DFT results

- ZrCrRh2 in Pmmm: r²SCAN cell volume V 62.81 Å³, number of formula units Z 1
- Ta3Ti in Cmmm: GGA-PBE cell volume V 144.2 Å³, number of atoms in the cell 8
- Sr2CrF6 in Cmce: GGA-PBEsol cell volume V (36 atoms) 542.0 Å³
- MoAs2 in Cmc21: GGA-PBEsol cell volume V (12 atoms) 200.4 Å³, volume per atom 16.70 Å³
- IrBe in P213: GGA-PBE cell volume V 91.68 Å³, number of formula units Z 4, volume per atom 11.46 Å³
- Ni3SnTe2 in P63/mmc: r²SCAN cell volume V (12 atoms) 213.6 Å³, volume per atom 17.80 Å³
- NaGdSiSe4 in Pnma: r²SCAN cell volume V (28 atoms) 779.5 Å³
- K2PuF7 in C2/c: r²SCAN cell volume V 595.6 Å³, number of atoms in the cell 40
- Cs3Pu2Br9 in P-3m1: r2SCAN+U cell volume V (14 atoms) 562.5 Å³, volume per atom 40.18 Å³
- Cd4Ag4Bi3Sb in I4mm: HISS cell volume V (24 atoms) 578.2 Å³
- NbMoRuCo in Pmmm: PET-OMat-S (machine-learned potential) cell volume V 58.13 Å³, number of atoms in the cell 4
- Ca2Cr2GeO7 in P-421m: PBE+U cell volume V (24 atoms) 336.0 Å³